Simulation summary

Task: estimate the r²SCAN+D3(BJ) result for SnZr2Se3Te2S [Cm].
Answer: unit cell volume 502.7 Å³, number of atoms in the cell 18 and volume per atom 27.93 Å³

Task: estimate the PBE+D3 result for calcite-type CdCO3.
Answer: unit cell volume (hexagonal axes) 353.6 Å³ and number of atoms in the cell 30

Q: What does PET-OMat-S (machine-learned potential) give for LaPrZn6Si4 [P6/mmm]?
A: The unit cell volume (12 atoms) is 221.1 Å³.

Task: estimate the MACE-MPA-0+D3(BJ) (machine-learned potential) result for C10H24N2O4 [C2/m].
Answer: unit cell volume 708.9 Å³ and number of formula units Z 2

Q: What does HSE give for LiMgPdSb [F-43m]?
A: The unit cell volume is 273.6 Å³, the number of formula units Z is 4 and the volume per atom is 17.10 Å³.

Task: estimate the GGA-PBEsol result for Hf2Ir2Co2InGa [P-4m2].
Answer: unit cell volume 122.0 Å³ and number of formula units Z 1

Q: What does r²SCAN+rVV10 give for CsTi4W6In4 [P4/mmm]?
A: The unit cell volume is 330.6 Å³ and the number of atoms in the cell is 15.

Task: estimate the rigid-ion Morse (force field) result for alpha-quartz GeO2 [P3221].
Answer: unit cell volume 149.6 Å³ and number of formula units Z 3

Q: What does BEEF-vdW give for YNiCu [P-6m2]?
A: The unit cell volume (Z = 1) is 54.25 Å³.

Task: estimate the r²SCAN+U result for Mn4O5(OH)3 [Pm].
Answer: unit cell volume (Z = 1) 130.7 Å³

Task: estimate the r²SCAN result for KAlF3 [Fm-3m].
Answer: unit cell volume 619.2 Å³, number of formula units Z 8 and volume per atom 15.48 Å³

Q: What does HSE give for bixbyite In2O3?
A: The unit cell volume is 1042 Å³ and the number of formula units Z is 16.

Task: estimate the r²SCAN0 result for orthorhombic Ba2SiO4 [Pnma].
Answer: unit cell volume 441.8 Å³, number of atoms in the cell 28 and volume per atom 15.78 Å³

Task: estimate the HSE06+D3 result for Mg2CdCl6 [P-31m].
Answer: unit cell volume 202.2 Å³, number of atoms in the cell 9 and volume per atom 22.47 Å³

Q: What does DFT-LDA give for Cd2SSe [Pmn21]?
A: The unit cell volume is 207.4 Å³ and the number of formula units Z is 2.

Q: What does DFT-LDA give for Cd3ZnSTeSe2 [Amm2]?
A: The unit cell volume is 416.2 Å³ and the number of atoms in the cell is 16.